Simulation summary

Q: What does r2SCAN give for a neutral silicon monovacancy in EuPt₂Si₂ in P4/nmm (Si-rich growth, Wyckoff site 2b at x = 0.75, y = 0.25, z = 0.5)?
A: The unrelaxed formation energy E_f is 1.66 eV and the Δμ_tot is 0.0 Bohr magnetons.

Q: What does r²SCAN+rVV10 give for a neutral tellurium monovacancy in Hg₂Cd₂ZnTe₅ in I4̄m2 (Wyckoff position 2c at (0, 0.5, 0.25), Te-rich limit) (remark: ends as Hg on Te's site beside a vacancy of Hg)?
A: The unrelaxed formation energy E_f is 2.71 eV and the Δμ_tot is 0.0 Bohr magnetons.

Q: What does r²SCAN+rVV10 give for a neutral zinc monovacancy in AgZn₂AlTe₄ in I4̄2m (Zn-rich chemical potentials)?
A: The unrelaxed formation energy E_f is 2.58 eV and the Δμ_tot is 0.0 Bohr magnetons.

Q: What does r2SCAN give for a neutral germanium monovacancy in Pm₂Ni₃OsGe₄ in P4̄m2 (Wyckoff position 1c at (0.5, 0.5, 0.5), Ge-rich limit)?
A: The unrelaxed formation energy E_f is 1.92 eV and the ΔM_tot (excluding 4f moments) is 0.0 Bohr magnetons.

Task: estimate the r2SCAN result for a neutral boron monovacancy in Nb₂CrB₂ in P4/mbm (B-rich chemical potentials).
Answer: unrelaxed formation energy E_f 3.36 eV and Δμ_tot 1.9 Bohr magnetons

Q: What does r2SCAN give for a neutral manganese monovacancy in La₂Mn₂O₃Se₂ in I4/mmm (Mn-rich chemical potentials)?
A: The unrelaxed formation energy E_f is 2.57 eV.

Q: What does r2SCAN give for a neutral niobium monovacancy in Li₄TaNb₃O₁₂ in R3 (Wyckoff position 3a at (0, 0, 0.86), Nb-rich limit)?
A: The unrelaxed formation energy E_f is 19.65 eV and the Δμ_tot is 1 Bohr magnetons.

Q: What does r2SCAN give for a neutral indium monovacancy in Rh2O3(III)-type indium sesquioxide (Wyckoff position 8c at (0.0, 0.24, 0.82), In-rich limit)?
A: The unrelaxed formation energy E_f is 10.40 eV and the Δμ_tot is 1 Bohr magnetons.